First-principles data

ScInTeO6 in P-31c, trigonal / DFT (r2SCAN) / bulk elastic modulus 162 GPa